Simulation summary

Crystal & Symmetry & System & Functional & Remark & Result \\
\hline
AgAlSnTe$_{4}$ & I-4, #82 & mobile holes (h⁺) & r2SCAN + spin-orbit coupling & The undoped crystal's own electrons and holes change the coefficient by 10 μV/K or more up to 10¹⁹ per cm³ at 900 K, and the second set's often at heavier doping and lower temperature too. Those values hang on the gap, and on giving electrons and holes the same relaxation time. r2SCAN usually makes a gap too narrow. HSE06 gives these bands a gap of 0.96 eV & highest power factor over relaxation time (300 K) 7.5 ×10¹⁰ W/(m K² s); highest power factor over relaxation time (600 K) 22 ×10¹⁰ W/(m K² s); highest power factor over relaxation time (900 K) 35 ×10¹⁰ W/(m K² s) \\
Hf$_{2}$TlC MAX phase & - & -3% uniaxial strain along [0001] & DFT-r2SCAN & - & mean transverse strain 0.618 % \\
Si$_{3}$GeSn$_{2}$ & I-4m2, #119 & +1% biaxial strain in the (001) plane & DFT-r2SCAN & - & volume 25.5 Å³ per atom \\
ternary skutterudite Rh$_{2}$Ge$_{3}$Se$_{3}$ (11-20) surface & - & top layer Se, then Ge$_{2}$Se$_{2}$, from the bulk band edges & DFT-r2SCAN & - & surface ionization energy 4.81 eV \\